DFT results

When ZnZr8N4 [I4/m] is calculated with r2SCAN, the bare conduction-electron plasma energy E_p is 2.41 eV, the smallest principal Drude plasma energy ħω_p is 1.74 eV, the lowest volume plasmon energy E_p is 14.72 eV, the solar absorptance α_s (opaque) is 46 %, the luminous transmittance T_lum for a 10 nm thin film is 29 % and the hyperbolic spectral bandwidth Δ(ħω) is 0.00 eV.
When Al4Zn2Y3 [C2/m] is calculated with r2SCAN, the bare conduction-electron plasma energy E_p is 4.19 eV, the smallest principal Drude plasma energy ħω_p is 3.93 eV, the lowest volume plasmon energy E_p is 14.13 eV, the solar absorptance α_s (opaque) is 46 %, the luminous transmittance T_lum for a 10 nm thin film is 34 % and the hyperbolic spectral bandwidth Δ(ħω) is 0.00 eV.